Compound, Space group, Functional, Unscreened plasma frequency [eV], RMS Fermi velocity [×10⁵ m/s], ρλ [×10⁻¹⁶ Ω m²], Smallest principal plasma frequency [eV], Maximum plasma energy ħω_p [eV], Resistivity scaling figure of merit ρλ for the best axis [×10⁻¹⁶ Ω m²]
Ca2MnPd3Ge4, #115, DFT (r2SCAN), 4.60, 6.08, 14.6, 2.76, 5.29, 11.1